Computed values

NiPdPt2 (R-3m) by r2SCAN + SOC => magnetic anisotropy constant 5.99 MJ/m³, magnetic anisotropy energy 2.1 meV per magnetic atom, magnetic anisotropy field 39 T, magnetic hardness parameter 7.13, bound on the energy product 29 kJ/m³, spin magnetisation 0.38 T
CaGeTe2 (P4/mmm) by PET-OMAD-S (machine-learned potential) => bulk modulus 40 GPa
Cr2Hf2N5V (R3m) by SevenNet-l3i5 (machine-learned potential) (remark: without LO-TO splitting) => highest zone-center phonon frequency 681 cm-1
As2Ge3Se6 (R-3m), V_{Se} center, growth environment most conducive to this defect, lattice site 6c (0, 0, 0.19) by r2SCAN+rVV10 with HSE06 band edges (remark: further charges may be stable) => formation energy with Fermi level in mid gap 0.39 eV
AsO4Rh(100) surface (I41md), terminated by O over RhAsO2, from the bulk band edges by r²SCAN => surface ionization energy 6.48 eV
Y3Si5/Si(001) interface, with W segregated at the interface by r²SCAN => interface energy 1.22 J/m²
MoPt2Se5Te (Cm) by rev-vdW-DF2 => volume 22.9 Å³/atom
AuCa2CdZn4 (Pm) by rMS-RPBEl (remark: doubtful: it includes the strain energy of another functional's geometry) => formation energy -0.32 eV/atom